With r2SCAN+U, we obtain for BaAcCrO4 (space group I4mm) a hull distance of 0.0 meV/atom, a mass density of 7.77 g cm⁻³ and a spin-orbit-corrected formation energy per atom of -3.102 eV atom⁻¹. Calculations on CsCl-type potassium fluoride with r²SCAN yield a hull distance of 57 meV/atom, a cohesive energy per atom of 3.74 eV atom⁻¹ and a mass density of 3.00 g cm⁻³. Experiment gives KF (Fm-3m) a cohesive energy of 3.77 eV per atom (enthalpy of atomisation) and a density of 2.505 g/cm³. With r2SCAN+U, we obtain for TiWO$_{4}$ (space group Cmmm) a hull distance of 19 meV/atom and a mass density of 7.41 g cm⁻³. Calculations on KTi(CO3)(PO4) (space group P21) with r²SCAN yield a hull distance of 24 meV/atom, a cohesive energy per atom of 5.74 eV atom⁻¹ and a mass density of 2.62 g cm⁻³. Calculations on CaBi$_{2}$S$_{4}$ (space group Cmcm) with r2SCAN+rVV10 yield a hull distance of 49 meV/atom, a cohesive energy per atom of 3.79 eV atom⁻¹, a mass density of 5.58 g cm⁻³ and a spin-orbit-corrected formation energy per atom of -0.886 eV atom⁻¹. Calculations on Ag$_{3}$TaO$_{4}$ (space group C2/c) with r²SCAN yield a hull distance of 88 meV/atom, a cohesive energy per atom of 4.85 eV atom⁻¹, a mass density of 7.63 g cm⁻³ and a spin-orbit-corrected formation energy per atom of -1.359 eV atom⁻¹. With r2SCAN+U, we obtain for V6O7F5 (space group P1) a hull distance of 30 meV/atom and a mass density of 4.41 g cm⁻³. With r2SCAN+U, we obtain for vanadyl difluoride (space group P1) a hull distance of 26 meV/atom and a mass density of 3.50 g cm⁻³. As measured, VOF2 (phase not stated) has a density of 3.396 g/cm³ (293 K, pycnometry). With r2SCAN+rVV10, we obtain for Ag$_{3}$OsF$_{8}$ (space group P2) a hull distance of 65 meV/atom, a cohesive energy per atom of 3.66 eV atom⁻¹, a mass density of 6.25 g cm⁻³ and a spin-orbit-corrected formation energy per atom of -1.560 eV atom⁻¹. With r²SCAN, we obtain for olivine Tm$_{2}$ZnS$_{4}$ (remark: 4f levels left out) a hull distance of 10 meV/atom and a mass density of 5.47 g cm⁻³. In the lab, Tm2ZnS4 (Pnma) shows a density of 5.43 g/cm³ (olivine type, experimental density). With r2SCAN+rVV10, we obtain for CuSb$_{2}$F$_{8}$ (space group C2/m) a hull distance of 73 meV/atom, a cohesive energy per atom of 3.79 eV atom⁻¹, a mass density of 4.62 g cm⁻³ and a spin-orbit-corrected formation energy per atom of -2.249 eV atom⁻¹. Calculations on C$_{14}$H$_{14}$O$_{4}$ (space group P$\bar{1}$) with r2SCAN+rVV10 yield a hull distance of 174 meV/atom, a cohesive energy per atom of 5.04 eV atom⁻¹ and a mass density of 1.55 g cm⁻³. With r2SCAN+rVV10, we obtain for Ba$_{5}$SeS$_{4}$ (space group Immm) a hull distance of 4 meV/atom, a cohesive energy per atom of 5.05 eV atom⁻¹ and a mass density of 4.45 g cm⁻³. Calculations on scandium tantalate (space group Pnc2) with r²SCAN yield a hull distance of 17 meV/atom, a cohesive energy per atom of 7.36 eV atom⁻¹, a mass density of 6.89 g cm⁻³ and a spin-orbit-corrected formation energy per atom of -3.462 eV atom⁻¹. With r2SCAN+U, we obtain for Mn3B7O13Br (space group F-43c) a hull distance of 8 meV/atom and a mass density of 3.80 g cm⁻³. With r2SCAN+rVV10, we obtain for C6H10Br2N2 (space group P21/c) a hull distance of 152 meV/atom, a cohesive energy per atom of 4.35 eV atom⁻¹ and a mass density of 1.98 g cm⁻³. With r2SCAN+rVV10, we obtain for CsAgHfS$_{3}$ (space group P2$_{1}$/m) a hull distance of 0.0 meV/atom, a cohesive energy per atom of 4.71 eV atom⁻¹, a mass density of 5.63 g cm⁻³ and a spin-orbit-corrected formation energy per atom of -1.401 eV atom⁻¹. Calculations on K$_{3}$CdPu$_{2}$O$_{9}$ (space group P$\bar{3}$m1) with r²SCAN yield a hull distance of 36 meV/atom, a cohesive energy per atom of 4.63 eV atom⁻¹, a mass density of 6.31 g cm⁻³ and a spin-orbit-corrected formation energy per atom of -2.328 eV atom⁻¹. Calculations on double perovskite Ba$_{2}$ScNbO$_{6}$ (space group Fm$\bar{3}$m) with r²SCAN yield a hull distance of 0.0 meV/atom, a cohesive energy per atom of 6.58 eV atom⁻¹ and a mass density of 6.04 g cm⁻³. With r2SCAN+rVV10, we obtain for Tl2TiI4Cl2 (space group No. 12) a hull distance of 16 meV/atom, a cohesive energy per atom of 3.09 eV atom⁻¹, a mass density of 5.74 g cm⁻³ and a spin-orbit-corrected formation energy per atom of -1.038 eV atom⁻¹. With r2SCAN+rVV10, we obtain for Rb2YPuSe4 (space group P2/m) a hull distance of 1 meV/atom, a cohesive energy per atom of 4.50 eV atom⁻¹, a mass density of 5.50 g cm⁻³ and a spin-orbit-corrected formation energy per atom of -1.920 eV atom⁻¹. With r2SCAN+rVV10, we obtain for Ag$_{2}$Mg$_{3}$I$_{8}$ (space group C2/m) a hull distance of 25 meV/atom, a cohesive energy per atom of 2.70 eV atom⁻¹, a mass density of 4.92 g cm⁻³ and a spin-orbit-corrected formation energy per atom of -0.887 eV atom⁻¹. Calculations on MnPdO$_{4}$ (space group C2/m) with r2SCAN+U+rVV10 yield a hull distance of 76 meV/atom and a mass density of 5.74 g cm⁻³. Calculations on AgCoRhF$_{6}$ (space group P312) with r2SCAN+U yield a hull distance of 24 meV/atom and a mass density of 5.02 g cm⁻³.